DFT results

PBEsol predicts that Sc5Ir (C2/m, #12) has a unit cell volume (12 atoms) of 255.2 Å³ and a volume per atom of 21.27 Å³.